compound	theory	remark	result
Pnma BaCO3(001) on Fd-3m Si(110), fit 3	r2SCAN+rVV10	-	work of separation (WoS) 0.279 J/m²; smallest cross-interface atomic separation 3.00 Å; dipole-induced potential shift at the interface -0.876 eV
orthorhombic Cr3C(011) on top of orthorhombic ZrSi2(010)	r2SCAN+rVV10	-	work of separation (WoS) 4.83 J/m²; smallest cross-interface atomic separation 2.32 Å; ΔΦ (Cr3C relative to ZrSi2) -0.759 eV
F-43m ZnS(110) on Pnma LaAsTe(001), fit 2	r2SCAN+rVV10	-	work of separation (WoS) 0.597 J/m²; smallest cross-interface atomic separation 2.62 Å; dipole-induced potential shift at the interface 0.684 eV
cubic FeRh(110) on top of cubic ThRh3(110)	r2SCAN+rVV10	-	work of separation (WoS) 4.44 J/m²; smallest cross-interface atomic separation 2.45 Å; ΔΦ (FeRh relative to ThRh3) 0.71 eV
hexagonal Mg(0001) on top of tetragonal ZrH2(112), fit 4	r2SCAN+rVV10	-	work of separation (WoS) 1.46 J/m²; smallest cross-interface atomic separation 2.10 Å; ΔΦ (Mg relative to ZrH2) 0.723 eV
tetragonal InGaSb2(100) [zincblende (110)] on top of orthorhombic GdScO3(100)	r2SCAN+rVV10	-	work of separation (WoS) 0.587 J/m²; smallest cross-interface atomic separation 2.20 Å; dipole-induced potential shift at the interface 0.717 eV
W(110) [Im-3m] on top of cubic ZnAl2O4(100), fit 2	r2SCAN+rVV10	this method failed a lab check: work of separation	work of separation (WoS) 2.90 J/m²
hexagonal Zr(10-10) on top of tetragonal Ba4As2O(001)	r2SCAN+rVV10	this method failed a lab check: work of separation	work of separation (WoS) 1.64 J/m²
hexagonal Hf(0001) on top of trigonal La2O2S(0001), fit 2	r2SCAN+rVV10	this method failed a lab check: work of separation	work of separation (WoS) 1.99 J/m²
cubic Xe(100) on top of cubic Sc2O3(100)	r2SCAN+rVV10	-	work of separation (WoS) 0.19 J/m²; smallest cross-interface atomic separation 3.36 Å; dipole-induced potential shift at the interface -0.47 eV
monoclinic Zn3Mo2O9(001) on top of hexagonal CdSe(11-20)	r2SCAN+rVV10	-	work of separation (WoS) 0.70 J/m²; smallest cross-interface atomic separation 2.27 Å; dipole-induced potential shift at the interface 1.38 eV
trigonal MgI2(0001) on top of orthorhombic Li2PdO2(001)	r2SCAN+rVV10	-	work of separation (WoS) 0.277 J/m²; smallest cross-interface atomic separation 3.00 Å; dipole-induced potential shift at the interface -0.00704 eV
bilayer ZrTeSe	r2SCAN+rVV10	this method failed a lab check: work of separation	reversible work of separation per unit interface area 0.298 J/m²
Fm-3m ZrB12(110) on P-6m2 MoC(10-10)	r2SCAN+rVV10	-	work of separation (WoS) 4.59 J/m²; smallest cross-interface atomic separation 1.50 Å; ΔΦ (ZrB12 relative to MoC) -0.49 eV
film of Ni(111) on BaF2(111)	r2SCAN+rVV10	this method failed a lab check: a work of adhesion's change between two substrates	interfacial cleavage energy 0.580 J/m²; work of adhesion W_ad (at most 2γ_metal) 0.585 J/m²; contact angle 140 deg
tetragonal Sn(100) on top of hexagonal Pd2Ge(10-10), fit 3	r2SCAN+rVV10	-	work of separation (WoS) 1.99 J/m²; smallest cross-interface atomic separation 2.66 Å; ΔΦ (Sn relative to Pd2Ge) -0.658 eV
cubic HfPdSn(110) on top of tetragonal YPO4(100)	r2SCAN+rVV10	-	work of separation (WoS) 1.62 J/m²; smallest cross-interface atomic separation 2.09 Å; dipole-induced potential shift at the interface 0.58 eV
film of Ag(111) on N-terminated Ta2N(−12−11)	r2SCAN+rVV10	-	interfacial cleavage energy 2.01 J/m²; work of adhesion W_ad (at most 2γ_metal) 2.01 J/m²; contact angle 51 deg; interfacial spacing d 1.74 Å
orthorhombic CuSe2(101) on top of tetragonal NbPd3(001)	r2SCAN+rVV10	-	work of separation (WoS) 3.20 J/m²; smallest cross-interface atomic separation 2.43 Å; ΔΦ (CuSe2 relative to NbPd3) 0.424 eV
tetragonal TaRu(101) on top of cubic Cu(100), fit 4	r2SCAN+rVV10	-	work of separation (WoS) 4.10 J/m²; smallest cross-interface atomic separation 2.54 Å; ΔΦ (TaRu relative to Cu) 0.108 eV
Im-3m Ta(110) on F-43m ZnS(110)	r2SCAN+rVV10	this method failed a lab check: work of separation	work of separation (WoS) 2.58 J/m²
tetragonal Cr5B3(101) on top of tetragonal Zr3Ge(100)	r2SCAN+rVV10	-	work of separation (WoS) 4.88 J/m²; smallest cross-interface atomic separation 2.36 Å; ΔΦ (Cr5B3 relative to Zr3Ge) 1.37 eV
Fm-3m LiCl(100) on Fd-3m Gd2Ti2O7(100)	r2SCAN+rVV10	-	work of separation (WoS) 0.673 J/m²; smallest cross-interface atomic separation 1.89 Å; dipole-induced potential shift at the interface -0.184 eV
tetragonal K2PdCl4(100) on top of cubic InP(111)B, fit 2	r2SCAN+rVV10	-	work of separation (WoS) 0.347 J/m²; smallest cross-interface atomic separation 2.67 Å; dipole-induced potential shift at the interface -1.43 eV
hexagonal Ti(0001) on top of trigonal BaMg2P2(10-11), fit 3	r2SCAN+rVV10	this method failed a lab check: work of separation	work of separation (WoS) 1.56 J/m²
tetragonal Ti2N(110) on top of cubic ZnTe(110)	r2SCAN+rVV10	this method failed a lab check: work of separation	work of separation (WoS) 2.36 J/m²
orthorhombic PbCl2(001) on top of orthorhombic MoO3(100)	r2SCAN+rVV10	-	work of separation (WoS) 0.22 J/m²; smallest cross-interface atomic separation 2.91 Å; dipole-induced potential shift at the interface 0.04 eV
film of Bi(0001) on YB6(111)	r2SCAN+rVV10	-	interfacial cleavage energy 0.48 J/m²; work of adhesion W_ad (at most 2γ_metal) 0.48 J/m²; interfacial spacing d 2.65 Å
hexagonal Pt2B(10-10) on top of cubic PbTiO3(100)	r2SCAN+rVV10	this method failed a lab check: work of separation	work of separation (WoS) 1.60 J/m²
cubic Ag(110) on top of cubic CsAu(110)	r2SCAN+rVV10	this method failed a lab check: work of separation	work of separation (WoS) 1.04 J/m²
cubic Pd(100) on top of cubic ScPd3(100), fit 2	r2SCAN+rVV10	-	work of separation (WoS) 4.68 J/m²; smallest cross-interface atomic separation 2.78 Å; ΔΦ (Pd relative to ScPd3) 1.01 eV
I4/mmm Ba4Sb2O(101) on I-42d CuGaS2(103)	r2SCAN+rVV10	-	work of separation (WoS) 1.49 J/m²; smallest cross-interface atomic separation 1.90 Å; dipole-induced potential shift at the interface -3.52 eV